Crystal & Symmetry & System & Functional & Remark & Result \\
\hline
SrSb$_{2}$ & P2$_{1}$/m, monoclinic & neutral Sb vacancy, Wyckoff position 2e at (0.44, 0.25, 0.89), Sb-rich limit & r2SCAN+rVV10 & - & formation energy before relaxation 1.15 eV; ΔM$_{net}$ 0.0 Bohr magnetons \\
Ag2V3TeS6 & Pm & neutral S vacancy, site 2c at 0.67 0.33 0.35, S-rich & r2SCAN meta-GGA & ends as Te on S's site beside a vacancy of Te & formation energy before relaxation 2.87 eV; ΔM$_{net}$ 0.2 Bohr magnetons \\
BaTaSe$_{3}$ & P6$_{3}$/mmc, hexagonal & neutral Se vacancy, μ_Se at the Se-rich limit & r2SCAN+rVV10 & - & formation energy before relaxation 3.42 eV; ΔM$_{net}$ 0.0 Bohr magnetons \\
Ag$_{2}$Cu(NO$_{3}$)$_{4}$ & P$\bar{1}$, triclinic & neutral N vacancy, Wyckoff 2i, x = 0.09, y = 0.34, z = 0.78, nitrogen-rich growth & r2SCAN meta-GGA & - & formation energy before relaxation 6.82 eV; ΔM$_{net}$ 1 Bohr magnetons \\
La5Ru2 & C2/c & neutral La vacancy, site 8f at 0.21 0.07 0.33, La-rich & r2SCAN meta-GGA & - & formation energy before relaxation 2.60 eV; ΔM$_{net}$ 0.0 Bohr magnetons \\
AgMg$_{2}$AlTe$_{4}$ & I$\bar{4}$2m, tetragonal & neutral Te vacancy, μ_Te at the Te-rich limit & r2SCAN+rVV10 & - & formation energy before relaxation 4.20 eV; ΔM$_{net}$ 0.0 Bohr magnetons \\
YTi2Ga4 & I4/mmm & neutral Ti vacancy, Ti-rich & r2SCAN meta-GGA & - & formation energy before relaxation 2.23 eV; ΔM$_{net}$ 0.9 Bohr magnetons \\
NiTi3S6 & P-31c & neutral S vacancy, S-rich & r2SCAN meta-GGA & - & formation energy before relaxation 3.42 eV \\